According to r2SCAN shifted to the HSE06 gap, AgCu2TaS4 in P-42m has a refractive index at long wavelengths of 2.38, an electronic permittivity of 5.68, a refractive index at 589 nm of 2.53, a birefringence at long wavelengths of 0.095, a birefringence at 589 nm of 0.129 and a Abbe number of 12.
At the r2SCAN+rVV10 shifted to the HSE06 gap level, AgTaS3 in P2_1/m shows a refractive index at long wavelengths of 3.55, an electronic permittivity of 12.6, a refractive index at 589 nm of 3.38, a birefringence at long wavelengths of 0.575, a birefringence at 589 nm of 0.210 and an onset of direct absorption at 1 per μm of 0.82 eV.
At the r2SCAN shifted to the HSE06 gap level, Ag2BO2F in Cmcm shows a refractive index at long wavelengths of 1.82, an electronic permittivity of 3.30, a refractive index at 589 nm of 1.86, a birefringence at long wavelengths of 0.045, a birefringence at 589 nm of 0.047 and an onset of direct absorption at 1 per μm of 3.32 eV.
At the r2SCAN+rVV10 shifted to the HSE06 gap level, Fr2BiCuBr6 in Fm-3m shows a refractive index at long wavelengths of 2.29, an electronic permittivity of 5.26, a refractive index at 589 nm of 2.56, an onset of direct absorption at 1 per μm of 2.81 eV, a computed onset above band gap of 1.18 eV and an onset of direct absorption at 10 per μm of 2.86 eV.
At the r2SCAN+rVV10 shifted to the HSE06 gap level, C10H4F4O2 in P-1 shows a refractive index at long wavelengths of 1.66, an electronic permittivity of 2.74, a refractive index at 589 nm of 1.68, a birefringence at long wavelengths of 0.192, a birefringence at 589 nm of 0.214 and a Abbe number of 33.
At the r2SCAN shifted to the HSE06 gap level, TlAlF4 (thallium tetrafluoroaluminate) in C2/c shows a refractive index at long wavelengths of 1.69, an electronic permittivity of 2.86, a refractive index at 589 nm of 1.72, a birefringence at long wavelengths of 0.069, a birefringence at 589 nm of 0.082 and a Abbe number of 35.
At the r2SCAN+U shifted to the HSE06 gap level, NiTi(PO4)2 in P2_1/m shows a refractive index at long wavelengths of 1.86, an electronic permittivity of 3.45, a refractive index at 589 nm of 1.90, a birefringence at long wavelengths of 0.078, a birefringence at 589 nm of 0.090 and a Abbe number of 25.
At the r2SCAN shifted to the HSE06 gap level, SrZn2AsN in Cmcm shows a refractive index at long wavelengths of 3.53, an electronic permittivity of 12.5, a refractive index at 589 nm of 3.71, a birefringence at long wavelengths of 0.683, a birefringence at 589 nm of 0.430 and an onset of direct absorption at 1 per μm of 0.84 eV.
According to r2SCAN+U+rVV10 shifted to the HSE06 gap, FeUI6 in C2/m has a refractive index at long wavelengths of 2.11, an electronic permittivity of 4.47, a refractive index at 589 nm of 2.21, a birefringence at long wavelengths of 0.123, a birefringence at 589 nm of 0.159 and an onset of direct absorption at 1 per μm of 2.66 eV.
According to r2SCAN+U shifted to the HSE06 gap, Zn2Fe7O12 in I4_1/amd has a refractive index at long wavelengths of 2.19, an electronic permittivity of 4.81, a refractive index at 589 nm of 2.32, a birefringence at long wavelengths of 0.002, a birefringence at 589 nm of 0.001 and an onset of direct absorption at 1 per μm of 2.84 eV.
At the r2SCAN shifted to the HSE06 gap level, Ag5ScF8 in C2 shows a refractive index at long wavelengths of 1.73, an electronic permittivity of 2.98, a refractive index at 589 nm of 1.76, a birefringence at long wavelengths of 0.064, a birefringence at 589 nm of 0.071 and a Abbe number of 27.
At the r2SCAN+rVV10 shifted to the HSE06 gap level, Fr2PuO3 in Cmc21 shows a refractive index at long wavelengths of 1.91, an electronic permittivity of 3.63, a refractive index at 589 nm of 1.95, a birefringence at long wavelengths of 0.086, a birefringence at 589 nm of 0.104 and a Abbe number of 29.
At the r2SCAN+U+rVV10 shifted to the HSE06 gap level, CsSrMnCl6 in C2 shows a refractive index at long wavelengths of 1.69, an electronic permittivity of 2.85, a refractive index at 589 nm of 1.79, a birefringence at long wavelengths of 0.132, a birefringence at 589 nm of 0.214 and an onset of direct absorption at 1 per μm of 2.09 eV.
At the r2SCAN shifted to the HSE06 gap level, Cs4RuO5 in C2 shows a refractive index at long wavelengths of 1.93, an electronic permittivity of 3.73, a refractive index at 589 nm of 2.02, a birefringence at long wavelengths of 0.149, a birefringence at 589 nm of 0.229 and an onset of direct absorption at 1 per μm of 2.61 eV.
According to r2SCAN+U shifted to the HSE06 gap, Li5CrCl8 in Cmmm has a refractive index at long wavelengths of 1.76, an electronic permittivity of 3.10, a refractive index at 589 nm of 1.79, a birefringence at long wavelengths of 0.011, a birefringence at 589 nm of 0.013 and a Abbe number of 32.
At the r2SCAN+rVV10 shifted to the HSE06 gap level, C21H15BrN2S in P-1 shows a refractive index at long wavelengths of 1.94, an electronic permittivity of 3.78, a refractive index at 589 nm of 2.09, a birefringence at long wavelengths of 0.449, a birefringence at 589 nm of 0.681 and an onset of direct absorption at 1 per μm of 2.91 eV.
At the r2SCAN shifted to the HSE06 gap level, K2Ti4O9 (potassium tetratitanate) in C2/m shows a refractive index at long wavelengths of 2.01, an electronic permittivity of 4.03, a refractive index at 589 nm of 2.06, a birefringence at long wavelengths of 0.093, a birefringence at 589 nm of 0.097 and a Abbe number of 27.
According to r2SCAN shifted to the HSE06 gap, KPuGeO5 in C2/c has a refractive index at long wavelengths of 2.00, an electronic permittivity of 3.99, a refractive index at 589 nm of 2.13, a birefringence at long wavelengths of 0.183, a birefringence at 589 nm of 0.281 and an onset of direct absorption at 1 per μm of 2.41 eV.
According to r2SCAN shifted to the HSE06 gap, CaSe2O5 in C2/c has a refractive index at long wavelengths of 1.81, an electronic permittivity of 3.29, a refractive index at 589 nm of 1.85, a birefringence at long wavelengths of 0.225, a birefringence at 589 nm of 0.255 and a Abbe number of 31.
At the r2SCAN+rVV10 shifted to the HSE06 gap level, Tl3TbBi2Te6 in C2/m shows a refractive index at long wavelengths of 4.00, an electronic permittivity of 16.0, a refractive index at 589 nm of 6.42, a birefringence at long wavelengths of 0.035, a birefringence at 589 nm of 0.632 and an onset of direct absorption at 1 per μm of 1.44 eV.
According to r2SCAN shifted to the HSE06 gap + SOC, Cs2PbBr3Cl in Immm has a refractive index at long wavelengths of 1.91, an electronic permittivity of 3.64, a refractive index at 589 nm of 2.18, a birefringence at long wavelengths of 0.116, a birefringence at 589 nm of 0.462 and an onset of direct absorption at 1 per μm of 2.06 eV.
According to r2SCAN+U shifted to the HSE06 gap, CsUWO6 in Imma has a refractive index at long wavelengths of 2.07, an electronic permittivity of 4.27, a refractive index at 589 nm of 2.14, a birefringence at long wavelengths of 0.033, a birefringence at 589 nm of 0.032 and an onset of direct absorption at 1 per μm of 4.08 eV.
At the r2SCAN+U shifted to the HSE06 gap level, Na2AgUCl8 in P2/m shows a refractive index at long wavelengths of 1.83, an electronic permittivity of 3.36, a refractive index at 589 nm of 1.74, a birefringence at long wavelengths of 0.176, a birefringence at 589 nm of 0.249 and an onset of direct absorption at 1 per μm of 1.75 eV.
At the r2SCAN+rVV10 shifted to the HSE06 gap level, In4I3Cl in Cmmm shows a refractive index at long wavelengths of 2.66, an electronic permittivity of 7.05, a refractive index at 589 nm of 3.08, a birefringence at long wavelengths of 0.027, a birefringence at 589 nm of 0.038 and an onset of direct absorption at 1 per μm of 1.64 eV.
According to r2SCAN shifted to the HSE06 gap, NaGaNpO5 in C2/c has a refractive index at long wavelengths of 1.96, an electronic permittivity of 3.86, a refractive index at 589 nm of 2.02, a birefringence at long wavelengths of 0.037, a birefringence at 589 nm of 0.050 and a Abbe number of 23.
According to r2SCAN shifted to the HSE06 gap, K2AgAl3F12 in R-3m has a refractive index at long wavelengths of 1.40, an electronic permittivity of 1.96, a refractive index at 589 nm of 1.41, a birefringence at long wavelengths of 0.002, a birefringence at 589 nm of 0.001 and a Abbe number of 110.
According to r2SCAN+U shifted to the HSE06 gap, TmNi2SbO6 in R3 has a refractive index at long wavelengths of 1.98, an electronic permittivity of 3.93, a refractive index at 589 nm of 2.02, a birefringence at long wavelengths of 0.020, a birefringence at 589 nm of 0.021 and a Abbe number of 35.
According to r2SCAN shifted to the HSE06 gap + SOC, FrIF2 in R-3m has a refractive index at long wavelengths of 1.59, an electronic permittivity of 2.53, a refractive index at 589 nm of 1.61, a birefringence at long wavelengths of 0.197, a birefringence at 589 nm of 0.212 and a Abbe number of 37.
According to r2SCAN+rVV10 shifted to the HSE06 gap, PtAt2Br2 in Cmmm has a refractive index at long wavelengths of 3.35, an electronic permittivity of 11.2, a refractive index at 589 nm of 4.34, a birefringence at long wavelengths of 0.582, a birefringence at 589 nm of 2.717 and an onset of direct absorption at 1 per μm of 0.99 eV.
According to r2SCAN shifted to the HSE06 gap, NaLi3Pb2O6 in C2/m has a refractive index at long wavelengths of 2.02, an electronic permittivity of 4.10, a refractive index at 589 nm of 2.11, a birefringence at long wavelengths of 0.055, a birefringence at 589 nm of 0.057 and a Abbe number of 16.
According to r2SCAN+rVV10 shifted to the HSE06 gap, Rb6CdBr8 in Fm-3m has a refractive index at long wavelengths of 1.62, an electronic permittivity of 2.62, a refractive index at 589 nm of 1.65, a Abbe number of 33, an onset of direct absorption at 1 per μm of 4.76 eV and a computed onset above band gap of 0.15 eV.
According to r2SCAN shifted to the HSE06 gap, Bi3SnO7 in C222_1 has a refractive index at long wavelengths of 3.39, an electronic permittivity of 11.5, a refractive index at 589 nm of 2.18, a birefringence at long wavelengths of 1.458, a birefringence at 589 nm of 0.685 and an onset of direct absorption at 1 per μm of 0.74 eV.